Calculated properties

According to PBEsol, YScZnAg [F-43m] has a volume of the conventional unit cell of 330.8 Å³, a number of atoms in the cell of 16 and a volume per atom of 20.67 Å³.

According to optPBE-vdW, AlSeF [P-1] has a conventional cell volume (6 atoms) of 119.1 Å³.

At the r²SCAN level, Al₂Zn₉Sc₃ [Immm] shows a unit cell volume (Z = 2) of 454.7 Å³ and a volume per atom of 16.24 Å³.

According to HSE06, TaNb3Ru2 [Amm2] has a cell volume V of 196.2 Å³, a number of atoms in the cell of 12 and a volume per atom of 16.35 Å³.